DFT-PBEsol run on Mg [Fm-3m] finished: conventional cell volume = 90.81 Å³, number of atoms in the cell = 4
DFT-HSE06 run on SnGeSTe [Cm] finished: volume of the conventional unit cell = 429.4 Å³, number of formula units Z = 4